At the r2SCAN+rVV10 level, TiO$_{2}$(112) [I4$_{1}$/amd] deposited on MnTiO$_{3}$(01$\bar{1}$2) [R$\bar{3}$] shows an interface separation energy of 1.92 J/m², a shortest nearest-neighbour distance across the interface of 1.89 Å and an interfacial dipole of 1.23 eV.

At the r2SCAN+rVV10 level, MgO(100) [Fm$\bar{3}$m] deposited on Al$_{4}$CO$_{4}$(010) [Cmc2$_{1}$] shows an interface separation energy of 0.718 J/m², a shortest nearest-neighbour distance across the interface of 1.89 Å and an interfacial dipole of -1.44 eV.